r2SCAN+SOC gives CB electrons in orthorhombic Sr$_{2}$ZnSbP (Cmc2$_{1}$, No. 36) (remark: The undoped crystal's own electrons and holes change the coefficient by 10 μV/K or more up to 10¹⁹ per cm³ at 600 K and up to 10¹⁹ at 900 K, and the second set's often at heavier doping and lower temperature too. Those values, of which some even have their sign reversed, hang on the gap, and on giving electrons and holes the same relaxation time. r2SCAN usually makes a gap too narrow. HSE06 gives these bands a gap of 0.62 eV) a S at carrier concentration 1e+18 cm⁻³ and T = 600 K of -36 μV/K, a S at carrier concentration 1e+19 cm⁻³ and T = 600 K of -340 μV/K, a S at carrier concentration 1e+20 cm⁻³ and T = 600 K of -171 μV/K and a S at carrier concentration 1e+21 cm⁻³ and T = 600 K of -35 μV/K.

r2SCAN+SOC gives CB electrons in monoclinic Pd$_{2}$GeO$_{6}$ (C2/m, No. 12) a S at carrier concentration 1e+18 cm⁻³ and T = 600 K of -637 μV/K, a S at carrier concentration 1e+19 cm⁻³ and T = 600 K of -440 μV/K, a S at carrier concentration 1e+20 cm⁻³ and T = 600 K of -256 μV/K and a S at carrier concentration 1e+21 cm⁻³ and T = 600 K of -127 μV/K.